First-principles data

* scandium indium aluminum nitride Sc2InAl3N6 (space group P3m1): DFT-PBEsol (remark: doubtful) c-axis lattice thermal conductivity at 300 K 8.043 W/mK